crystal; symmetry; system; theory; remark; result
SrMgPd2Hg; I-4m2; -; r2SCAN; -; density of states within about 0.2 eV of the Fermi energy 0.356 states/eV per atom
Cu3O2; R-3m; -; LDA; -; "density of states within about 0.2 eV of the Fermi energy 0.856 states/eV per atom; maximum local spin moment 0.000 Bohr magnetons"
NbMoCr3C2; Cm; +2% uniaxial strain along [001], other dimensions held; HSE06; doubtful: the average over energy may be far from the value at the Fermi level itself, and can even change the other way; density of states within about 0.2 eV of the Fermi energy 0.416 states/eV per atom
In7Te; Fm-3m; -; LDA; doubtful: the k-mesh, or the interpolation on it, may be too coarse; density of states within about 0.2 eV of the Fermi energy 0.385 states/eV per atom
Pt3Ag2Cu2; I4mm; -; r2SCAN; -; density of states within about 0.2 eV of the Fermi energy 0.581 states/eV per atom
hexagonal tantalum diboride; -; -; PBEsol; -; "density of states within about 0.2 eV of the Fermi energy 0.339 states/eV per atom; mean Fermi velocity ⟨vF⟩ 8.767 10⁵ m/s"
Y2NiAuC; P4/mmm; -; r2SCAN; -; "density of states within about 0.2 eV of the Fermi energy 0.608 states/eV per atom; direction-averaged Drude plasma frequency 4.623 eV; ab-plane unscreened plasma frequency 3.973 eV; Drude plasma frequency for light polarized along c 5.704 eV; product of resistivity and electron mean free path, averaged over directions 11.87 10⁻¹⁶ Ω m²; in-plane ρλ product 16.49 10⁻¹⁶ Ω m²"
Ti2Co3Sn2; R3m; -; r2SCAN; -; "density of states within about 0.2 eV of the Fermi energy 0.501 states/eV per atom; degree of spin polarisation around EF 92.13 %; maximum local spin moment 1.106 Bohr magnetons"
VMo3; Fm-3m; lattice parameters set to VCr3 values; r2SCAN; -; "density of states within about 0.2 eV of the Fermi energy 0.460 states/eV per atom; mean Fermi velocity ⟨vF⟩ 7.945 10⁵ m/s"
PdV2S6; C2/m; -; r2SCAN+D3(BJ); -; density of states within about 0.2 eV of the Fermi energy 0.658 states/eV per atom
Ni3In2Ge; P6/mmm; -2.4% biaxial strain parallel to (11-20); optB86b-vdW; -; density of states within about 0.2 eV of the Fermi energy 0.544 states/eV per atom
YTaGe; P4/nmm; lattice parameters set to YZrGe values; vdW-DF-cx; -; density of states within about 0.2 eV of the Fermi energy 0.972 states/eV per atom